DFT results

r2SCAN meta-GGA run on Al3Fe5 in Cmmm, orthorhombic finished: CIELAB lightness L* = 77, CIE a* = -4, CIELAB b* = -1, colour coordinate C* (CIELAB) = 4